According to hybrid DFT (HSE06), zinc metastannate (ZnSnO3) (#140) has a unit cell volume (Z = 4) of 234.3 Å³.
According to DFT (r2SCAN), ZrRh7 (#225) has a unit cell volume (32 atoms) of 461.1 Å³.
According to SevenNet-l3i5 (machine-learned potential), KZn2Ga2 (#129) has a unit cell volume of 226.0 Å³ and a number of formula units Z of 2.
According to hybrid DFT (HSE06), Ti5Ir (#65) has a unit cell volume of 190.6 Å³ and a number of formula units Z of 2.
At the DFT (r2SCAN) level, FeCoNi (#44) shows a unit cell volume of 66.24 Å³ and a number of atoms in the cell of 6.
At the DFT (r2SCAN) level, FeMo(SO4)3 (P21/c) shows a unit cell volume of 863.6 Å³, a number of atoms in the cell of 68 and a volume per atom of 12.70 Å³.
According to rSCAN, MgTaRuIr (F-43m) has a unit cell volume (16 atoms) of 242.5 Å³.
At the GFN1-xTB (tight binding) level, SiGe (#51) shows a unit cell volume of 92.39 Å³ and a number of atoms in the cell of 4.
At the DFT (LDA) level, ZnCdGa4O8 (F-43m) shows a unit cell volume of 599.8 Å³ and a number of formula units Z of 4.
At the r2SCAN+U level, LiCrVO4 (#74) shows a unit cell volume (Z = 4) of 281.4 Å³ and a volume per atom of 10.05 Å³.
According to DFT-PBEsol, K6Au2Si5Ge3 (#6) has a unit cell volume of 463.3 Å³ and a number of formula units Z of 1.
According to LAK, BeSiP2 (I-42d) has a unit cell volume of 270.7 Å³, a number of atoms in the cell of 16 and a volume per atom of 16.92 Å³.
At the PET-OMAD-S (machine-learned potential) level, TiNb (P4/nmm) shows a unit cell volume of 67.92 Å³, a number of formula units Z of 2 and a volume per atom of 16.98 Å³.
According to DFT (r2SCAN), Ba3Sr3RhSb2 (#189) has a unit cell volume of 342.4 Å³ and a number of atoms in the cell of 9.
At the DFT-PBEsol level, Pt2Au3 (#166) shows a unit cell volume (hexagonal axes, 15 atoms) of 241.7 Å³ and a volume per atom of 16.11 Å³.
At the MS-B86bl level, Sr2Pd4As3Pb (#115) shows a unit cell volume (10 atoms) of 211.2 Å³.
According to PET-OMat-S (machine-learned potential), HfNiAuAl (#164) has a unit cell volume (Z = 2) of 132.1 Å³.
According to DFT (r2SCAN), CaZn2Al2Se6 (P1) has a unit cell volume of 289.2 Å³ and a number of atoms in the cell of 11.
According to PET-OMAD-S (machine-learned potential), strontium carbide-I has a unit cell volume of 110.6 Å³ and a number of formula units Z of 2.
At the DFT (r2SCAN) level, IrP3O9 (#2) shows a unit cell volume of 362.4 Å³ and a number of atoms in the cell of 26.
At the DFT (r2SCAN) level, LiAlCl4 (I-4) (remark: doubtful: it relaxed to a cell whose proportions differ from the given one's by over 8%) shows a unit cell volume (Z = 2) of 316.9 Å³.
At the PET-OMat-S (machine-learned potential) level, Ge3Si5 (#8) shows a unit cell volume (16 atoms) of 360.4 Å³ and a volume per atom of 22.52 Å³.
At the HSEsol level, Be2PdS3 (#115) shows a unit cell volume of 185.2 Å³, a number of formula units Z of 2 and a volume per atom of 15.43 Å³.
At the DFT (r2SCAN) level, LaHgAsO (#129) shows a unit cell volume of 166.7 Å³, a number of formula units Z of 2 and a volume per atom of 20.84 Å³.